Computed values

Compound	Symmetry	Functional	Result
HfZr2Fe4As4	Pm, no. 6	r2SCAN	minimum iron–arsenic bond distance d_min 2.45 Å; minimum hafnium–arsenic bond distance d_min 2.62 Å; minimum zirconium–arsenic bond distance d_min 2.74 Å
Cs2RhBr5	I4mm	r2SCAN+rVV10	minimum rhodium–bromine bond distance d_min 2.38 Å; minimum cesium–bromine bond distance d_min 3.68 Å
La2PdCu3Zn4	P-4m2, no. 115	r2SCAN	minimum copper–zinc bond distance d_min 2.43 Å; minimum palladium–zinc bond distance d_min 2.51 Å; minimum lanthanum–palladium bond distance d_min 3.22 Å
Y3Au2Ga	P4/mmm, no. 123	r2SCAN	minimum yttrium–gold bond distance d_min 3.08 Å; minimum yttrium–gallium bond distance d_min 3.10 Å
silver orthovanadate	Pmn21, no. 31	r2SCAN	minimum vanadium–oxygen bond distance d_min 1.70 Å; minimum silver–oxygen bond distance d_min 2.23 Å
HgCr(SeO4)2	C2/m, no. 12	r2SCAN	minimum selenium–oxygen bond distance d_min 1.61 Å; minimum chromium–oxygen bond distance d_min 1.95 Å; minimum mercury–oxygen bond distance d_min 2.76 Å
EuAlB3O7	Cmme	r2SCAN	minimum boron–oxygen bond distance d_min 1.39 Å; minimum aluminum–oxygen bond distance d_min 1.81 Å; minimum europium–oxygen bond distance d_min 2.53 Å
Sr2PdAu4Ga3	P-4m2, no. 115	r2SCAN	minimum gold–gallium bond distance d_min 2.53 Å; minimum palladium–gold bond distance d_min 2.70 Å; minimum strontium–gold bond distance d_min 3.34 Å
La6RhIr2Pd	R3	r2SCAN	minimum lanthanum–rhodium bond distance d_min 2.87 Å; minimum lanthanum–iridium bond distance d_min 2.92 Å; minimum lanthanum–palladium bond distance d_min 2.97 Å
Ti5FeSb3	P63/mcm, no. 193	r2SCAN	minimum titanium–iron bond distance d_min 2.57 Å; closest Ti–Ti contact distance 2.73 Å; minimum titanium–antimony bond distance d_min 2.78 Å
V3AlH3	Pm-3n, no. 223	r2SCAN	minimum vanadium–hydrogen bond distance d_min 1.76 Å; minimum vanadium–aluminum bond distance d_min 2.79 Å
Ca2CoRu3Si4	P-4m2, no. 115	r2SCAN	minimum cobalt–silicon bond distance d_min 2.33 Å; minimum ruthenium–silicon bond distance d_min 2.33 Å; minimum calcium–cobalt bond distance d_min 3.17 Å
GeIrS4	C2/m, no. 12	r2SCAN+rVV10	minimum iridium–sulfur bond distance d_min 2.33 Å; minimum germanium–sulfur bond distance d_min 2.38 Å
C13H13N3O2	P21, no. 4	r2SCAN+rVV10	minimum hydrogen–nitrogen bond distance d_min 1.02 Å; minimum carbon–hydrogen bond distance d_min 1.08 Å; minimum carbon–oxygen bond distance d_min 1.26 Å; minimum carbon–nitrogen bond distance d_min 1.32 Å; closest C–C contact distance 1.39 Å
C5H2N4	Pca21	r2SCAN+rVV10	minimum hydrogen–nitrogen bond distance d_min 1.02 Å; minimum carbon–nitrogen bond distance d_min 1.15 Å; closest C–C contact distance 1.40 Å
BaAgAl	C2/m, no. 12	r2SCAN	minimum silver–aluminum bond distance d_min 2.65 Å; minimum barium–silver bond distance d_min 3.38 Å
Ba2Pd6GeTe	C2/m, no. 12	r2SCAN	minimum palladium–germanium bond distance d_min 2.46 Å; minimum palladium–tellurium bond distance d_min 2.68 Å; minimum barium–palladium bond distance d_min 3.22 Å
VZn	P21/m, no. 11	r2SCAN	closest V–V contact distance 2.43 Å; closest Zn–Zn contact distance 2.56 Å; minimum vanadium–zinc bond distance d_min 2.61 Å
MnIn2CrO6	P1	r2SCAN+U	minimum manganese–oxygen bond distance d_min 1.93 Å; minimum chromium–oxygen bond distance d_min 1.95 Å; minimum indium–oxygen bond distance d_min 2.08 Å
Ag4Au	C2/m	r2SCAN	closest Ag–Ag contact distance 2.89 Å; minimum silver–gold bond distance d_min 2.90 Å
BGO (bismuth germanate)	-	r2SCAN	minimum germanium–oxygen bond distance d_min 1.75 Å; minimum bismuth–oxygen bond distance d_min 2.18 Å
ScMo2Fe9	R-3m, no. 166	r2SCAN	closest Fe–Fe contact distance 2.38 Å; minimum molybdenum–iron bond distance d_min 2.74 Å; minimum scandium–iron bond distance d_min 2.79 Å
LaAgOSe	P4/nmm	r2SCAN	minimum lanthanum–oxygen bond distance d_min 2.39 Å; minimum silver–selenium bond distance d_min 2.77 Å
CeFeO3	Pnma	r2SCAN+U	minimum iron–oxygen bond distance d_min 2.01 Å; minimum cerium–oxygen bond distance d_min 2.37 Å
stannous fluoride	P42/mnm, no. 136	r2SCAN	minimum tin–fluorine bond distance d_min 2.37 Å
Pd3Au4Zn2	C2/m, no. 12	r2SCAN	minimum palladium–zinc bond distance d_min 2.63 Å; minimum gold–zinc bond distance d_min 2.64 Å
V3W6Mo2	C2/m	r2SCAN	closest Mo–Mo contact distance 2.65 Å; minimum vanadium–tungsten bond distance d_min 2.67 Å; minimum vanadium–molybdenum bond distance d_min 2.68 Å; closest W–W contact distance 2.68 Å
BaRhPdIn2	P4/nmm, no. 129	r2SCAN	minimum rhodium–indium bond distance d_min 2.69 Å; minimum palladium–indium bond distance d_min 2.73 Å; minimum barium–palladium bond distance d_min 3.47 Å
P11H3	Cm, no. 8	r2SCAN+rVV10	minimum phosphorus–hydrogen bond distance d_min 1.42 Å; closest P–P contact distance 2.20 Å
Ba2PdAl2	R-3m, no. 166	r2SCAN	minimum palladium–aluminum bond distance d_min 2.58 Å; minimum barium–aluminum bond distance d_min 3.49 Å
Y2PdAg6	C2/m, no. 12	r2SCAN	minimum yttrium–palladium bond distance d_min 2.83 Å; closest Ag–Ag contact distance 2.89 Å
YAuGa3	I-4m2, no. 119	r2SCAN	closest Ga–Ga contact distance 2.39 Å; minimum gold–gallium bond distance d_min 2.58 Å; minimum yttrium–gallium bond distance d_min 3.19 Å